DFT results

Within r2SCAN with spin–orbit coupling, CoNiPt2 [P4/mmm] is found to have an orbital moments (spins along c, Co) of 0.110 μB.

Within r2SCAN with spin–orbit coupling, AlCuCoSc [F-43m, No. 216] is found to have an orbital moments (spins along c, Co) of 0.054 μB, an orbital moments (spins along c, Cu) of 0.003 μB, an orbital moments (spins along a, Co) of 0.056 μB and an orbital moments (spins along a, Cu) of 0.000 μB.

Within r2SCAN with spin–orbit coupling, Zn$_2$CoTi$_3$ [P4/mmm, No. 123] is found to have an orbital moments (spins along c, Co) of 0.037 μB and an orbital moments (spins along a, Co) of 0.041 μB.

Within r2SCAN with spin–orbit coupling, Cr$_2$V$_2$Ti [Cmcm, No. 63] is found to have an orbital moments (spins along c, Ti) of 0.004 μB and an orbital moments (spins along a, Ti) of 0.003 μB.

MnFr$_2$Br$_6$ [Fm-3m, No. 225] was studied in r2SCAN with spin–orbit coupling, where its orbital moments (spins along [1 1 −1], Mn) equals 0.048 μB and its orbital moments (spins along [1 −1 0], Mn) equals 0.048 μB.

CuMnV4O12 [C2] was studied in r2SCAN with spin–orbit coupling, where its orbital moments (spins along [4 0 −1], Cu) equals 0.033 μB, its orbital moments (spins along [4 0 −1], Mn) equals -0.004 μB, its orbital moments (spins along b, Cu) equals 0.032 μB and its orbital moments (spins along b, Mn) equals -0.004 μB.

Within r2SCAN with spin–orbit coupling, FeCuK$_2$Cl$_6$ [Fm-3m, No. 225] is found to have an orbital moments (spins along c, Cu) of 0.009 μB and an orbital moments (spins along a, Cu) of 0.003 μB.

antiperovskite Fe3RhN [Pm-3m] was studied in r2SCAN with spin–orbit coupling, where its orbital moments (spins along a, Fe) equals 0.062 μB, its orbital moments (spins along a, Rh) equals 0.077 μB and its orbital moments (spins along a, N) equals 0.003 μB.

Within r2SCAN with spin–orbit coupling, Nb2NiPt9 [P4/mmm] is found to have an orbital moments (spins along c, Ni) of 0.063 μB.

Pt$_3$Co [R-3m, No. 166] was studied in r2SCAN with spin–orbit coupling, where its orbital moments (spins along c, Co) equals 0.099 μB.

PtMnLi$_4$O$_6$ [C2, No. 5] was studied in r2SCAN with spin–orbit coupling, where its orbital moments (spins along b, Mn) equals -0.011 μB.

Within r2SCAN with spin–orbit coupling, Fe$_2$NbB$_2$ [I4/mmm, No. 139] is found to have an orbital moments (spins along c, Nb) of 0.001 μB and an orbital moments (spins along c, Fe) of 0.034 μB.

Within r2SCAN with spin–orbit coupling, NiFe$_5$ [P4/mmm, No. 123] is found to have an orbital moments (spins along c, Ni) of 0.038 μB and an orbital moments (spins along a, Ni) of 0.043 μB.

Al$_5$RhCr [P4/mmm, No. 123] was studied in r2SCAN with spin–orbit coupling, where its orbital moments (spins along c, Rh) equals 0.006 μB and its orbital moments (spins along a, Rh) equals 0.004 μB.

CrBa$_2$F$_6$ [Cmce, No. 64] was studied in r2SCAN with spin–orbit coupling, where its orbital moments (spins along c, Cr) equals -0.028 μB and its orbital moments (spins along b, Cr) equals -0.015 μB.

FeLaBC [P4/nmm, No. 129] was studied in r2SCAN with spin–orbit coupling, where its orbital moments (spins along c, La) equals -0.001 μB and its orbital moments (spins along a, Fe) equals 0.055 μB.

Mn$_4$ScSi$_2$ [P4$_2$/mnm, No. 136] was studied in r2SCAN with spin–orbit coupling, where its orbital moments (spins along c, Sc) equals -0.003 μB and its orbital moments (spins along a, Sc) equals -0.003 μB.

Zn$_2$VTi$_5$ [I4/mmm, No. 139] was studied in r2SCAN with spin–orbit coupling, where its orbital moments (spins along c, V) equals -0.024 μB and its orbital moments (spins along a, V) equals -0.021 μB.

CsCl-type CoTi was studied in r2SCAN with spin–orbit coupling, where its orbital moments (spins along a, Ti) equals -0.010 μB and its orbital moments (spins along a, Co) equals 0.039 μB.

Within r2SCAN with spin–orbit coupling, RhFe$_4$Y$_2$B$_4$ [Fmmm, No. 69] is found to have an orbital moments (spins along c, Y) of -0.001 μB, an orbital moments (spins along c, Rh) of 0.011 μB, an orbital moments (spins along b, Y) of -0.003 μB and an orbital moments (spins along b, Rh) of 0.008 μB.

Within r2SCAN with spin–orbit coupling, InNiCo$_2$C [P4/mmm, No. 123] is found to have an orbital moments (spins along a, Co) of 0.048 μB.

Within r2SCAN with spin–orbit coupling, LaMnCoGe2 [I-4m2] is found to have an orbital moments (spins along c, Co) of 0.078 μB and an orbital moments (spins along a, Co) of 0.068 μB.

Within r2SCAN with spin–orbit coupling, Co$_3$LaSiB [P6/mmm, No. 191] is found to have an orbital moments (spins along c, Co) of 0.004 μB.

PdNiFe$_2$N [P4/mmm, No. 123] was studied in r2SCAN with spin–orbit coupling, where its orbital moments (spins along c, Ni) equals 0.031 μB, its orbital moments (spins along c, N) equals 0.002 μB and its orbital moments (spins along a, Ni) equals 0.016 μB.

Within r2SCAN with spin–orbit coupling, η-Fe$_3$Mo$_3$N [Fd-3m, No. 227] is found to have an orbital moments (spins along a, Mo) of 0.006 μB.

Ga$_2$Ir$_3$V [P4/mmm, No. 123] was studied in r2SCAN with spin–orbit coupling, where its orbital moments (spins along [1 −1 0], V) equals 0.018 μB and its orbital moments (spins along c, V) equals 0.024 μB.

VTiGeC [P6$_3$mc, No. 186] was studied in r2SCAN with spin–orbit coupling, where its orbital moments (spins along c, V) equals -0.002 μB and its orbital moments (spins along a, V) equals -0.006 μB.

Within r2SCAN with spin–orbit coupling, InMoV$_2$ [P4/mmm, No. 123] is found to have an orbital moments (spins along c, V) of -0.023 μB, an orbital moments (spins along c, Mo) of -0.004 μB, an orbital moments (spins along a, V) of -0.024 μB and an orbital moments (spins along a, Mo) of -0.005 μB.

ZnNiFe$_2$ [P4mm, No. 99] was studied in r2SCAN with spin–orbit coupling, where its orbital moments (spins along c, Ni) equals 0.031 μB.

TaMnCo [Imma] was studied in r2SCAN with spin–orbit coupling, where its orbital moments (spins along b, Ta) equals -0.036 μB and its orbital moments (spins along b, Co) equals 0.108 μB.

Within r2SCAN with spin–orbit coupling, Fe$_2$Ra$_3$O$_8$ [R-3m, No. 166] is found to have an orbital moments (spins along c, Fe) of -0.012 μB and an orbital moments (spins along a, Fe) of -0.022 μB.

Within r2SCAN with spin–orbit coupling, CrInScF$_6$ [C2, No. 5] is found to have an orbital moments (spins along [1 0 −0.93], Cr) of -0.035 μB.